First-principles data

Task: estimate the HSE result for orthorhombic Cs3AuGe4 (cesium gold germanide) (Pmmn).
Answer: conventional cell volume (16 atoms) 598.1 Å³

Q: What does optB88-vdW give for tetragonal LiCdPS4 (I-4)?
A: The conventional cell volume (14 atoms) is 329.3 Å³.

Task: estimate the r²SCAN result for orthorhombic ScTi3 intermetallic (Cmcm).
Answer: conventional cell volume 301.0 Å³ and number of atoms in the cell 16

Task: estimate the r²SCAN result for monoclinic ordered In0.2Ga0.6Al0.2P0.2As0.8 (Cm).
Answer: conventional cell volume (20 atoms) 465.8 Å³ and volume per atom 23.29 Å³

Task: estimate the GGA-PBE result for GaAl2N2Sb (P21).
Answer: conventional cell volume 183.3 Å³ and number of atoms in the cell 12

Task: estimate the r²SCAN result for tetragonal Ca2PtCu4Ge3 (calcium platinum copper germanide) (P-4m2).
Answer: conventional cell volume (10 atoms) 171.4 Å³ and volume per atom 17.14 Å³

Q: What does HSE give for tetragonal Ni4AgAl5 intermetallic (P4/mmm)?
A: The conventional cell volume is 126.6 Å³ and the number of formula units Z is 1.

Q: What does GGA-PBEsol give for monoclinic TaW2Mo8 intermetallic (C2/m)?
A: The conventional cell volume (22 atoms) is 342.6 Å³.

Task: estimate the SOGGA11 result for rhombohedral Zr2AuZn3 intermetallic (R-3m).
Answer: conventional cell volume (hexagonal axes, 18 atoms) 323.1 Å³ and volume per atom 17.95 Å³

Q: What does GGA-PBEsol give for tetragonal Na2CdGeSe4 (I-42m)?
A: The conventional cell volume is 376.8 Å³ and the number of atoms in the cell is 16.

Q: What does HSE give for triclinic Ge4TeSeS4 (P1) (remark: doubtful: it relaxed to a cell whose proportions differ from the given one's by over 8%)?
A: The conventional cell volume is 349.2 Å³, the number of formula units Z is 1 and the volume per atom is 34.92 Å³.

Q: What does r²SCAN+rVV10 give for Nb2SSeTe2 (P3m1)?
A: The conventional cell volume is 143.7 Å³ and the number of formula units Z is 1.

Task: estimate the r²SCAN result for HfMnCo2B2 (P6/mmm).
Answer: conventional cell volume (Z = 3) 186.8 Å³

Task: estimate the GGA-PBEsol result for orthorhombic Mg2CuO3 (magnesium copper oxide) (Immm).
Answer: conventional cell volume (12 atoms) 119.6 Å³

Task: estimate the r²SCAN result for orthorhombic SrRh2O4 (strontium rhodium oxide) (Pmmn).
Answer: conventional cell volume 185.5 Å³ and number of atoms in the cell 14

Task: estimate the HSE result for trigonal BaRuAsO6 (P312) (remark: not the ground state).
Answer: conventional cell volume (9 atoms) 127.8 Å³

Q: What does r²SCAN give for orthorhombic boron monoxide (Immm)?
A: The conventional cell volume (8 atoms) is 96.16 Å³ and the volume per atom is 12.02 Å³.

Q: What does r²SCAN+rVV10 give for hexagonal CsK2OI (P6_3/mmc)?
A: The conventional cell volume (Z = 6) is 964.2 Å³.

Q: What does r²SCAN+rVV10 give for trigonal Ca4(SH)(OH)7 (P3m1)?
A: The conventional cell volume is 236.8 Å³, the number of atoms in the cell is 20 and the volume per atom is 11.84 Å³.

Task: estimate the r²SCAN result for monoclinic NaFe3O2N2 (Pc).
Answer: conventional cell volume 193.8 Å³, number of atoms in the cell 16 and volume per atom 12.11 Å³

Task: estimate the GGA-PBEsol result for tetragonal Ba2Au5Sb2As (P-4m2).
Answer: conventional cell volume (Z = 1) 255.1 Å³

Q: What does SevenNet-0 (machine-learned potential) give for tetragonal Cd5S2Se2Te (I-4m2)?
A: The conventional cell volume is 591.1 Å³ and the number of formula units Z is 2.

Task: estimate the r²SCAN result for tetragonal Ba3Am2O7 (barium americium oxide) (I4/mmm).
Answer: conventional cell volume 428.4 Å³ and number of formula units Z 2

Q: What does HSE give for full-Heusler TiRu2Al?
A: The conventional cell volume is 218.8 Å³ and the number of atoms in the cell is 16.